Computed values

Compound, Symmetry, Theory, Remark, Result
CaMgZn₂Bi₂N₆, P1, WC, doubtful: it includes the strain energy of another functional's geometry, ΔH_mix relative to CaMg₃Bi₂N₆ (P1) and CaZn₃Bi₂N₆ (P1) -3.798 meV atom⁻¹
yttrium polyphosphate, C222₁, r2SCAN meta-GGA, -, stiffness coefficient c44 21.9 GPa; stiffness coefficient c55 26.6 GPa; stiffness coefficient c66 45.3 GPa
MnAuSe₂, Ibam, r2SCAN+rVV10, -, net magnetic moment μ 0.0 μB/atom
Mn₂Co₅Ga₃, R-3m, r2SCAN meta-GGA, -, cell volume per atom 12 Å3/atom